orthorhombic YNbCo2Sb2 (Pmn2_1, orthorhombic) by HSE06 → calculated bandgap energy 1.4 eV
triclinic C22H12N6NiS4 (P-1, triclinic) by HSE06 → calculated bandgap energy 0.4 eV
Sb3Te2 (C2/m) by HSE06 → calculated bandgap energy 0.0 eV
triclinic Li2MgCrF6 (P1, triclinic) by HSE06 → calculated bandgap energy 4.4 eV